DFT results

CrMnFe6 (R-3m) was studied in r²SCAN, where its relative change in magnetic moment per unit volumetric strain, (dM/M)/(dV/V) equals 0.99 and its bulk modulus of elasticity equals 127 GPa.
Ni2NbBO6 (Pnma) was studied in r²SCAN+U and HSE06, where its ε(0) equals 11.8.
Al2Ca5Ge2N8 (Pbcn, no. 60) was studied in r²SCAN, where its K/G equals 1.68, its speed of longitudinal sound waves equals 7.86 km/s, its transverse sound velocity equals 4.53 km/s, its vm equals 5.03 km/s, its Debye temperature equals 630 K and its κph,min equals 1.7 W/m·K.
Within r²SCAN+rVV10, tantalum aluminum oxide glass (Ta0.64Al0.36O2.14) (remark: a learned potential made the glass) is found to have a dens. of 6.319 g/cm3, a Young's modulus of 92.492 GPa, a mean number of nearest neighbours around a cation of 5.104, an average nearest-neighbor bond length of 1.903 Å and a formation energy E_f of -3.075 eV per atom.
The (101) surface of U2PtC2 (I4/mmm) (ending in U over C) was studied in r²SCAN, where its surface energy per unit area equals 1.90 J/m2.
Within MN15-L, SrAg2Te2 (I4/mmm) is found to have a conduction-band effective mass of 0.25 mₑ.
alpha-B3H8K was studied in r²SCAN, where its energy above the convex hull equals 55 meV/atom, its cohesive energy equals 3.43 eV per atom and its crystallographic density Dx equals 1.12 g/cm3.
CaMg6MnO8 (P4/mmm, no. 123) was studied in r²SCAN+U, where its effective mass of holes in the a–b plane equals 1.7 mₑ.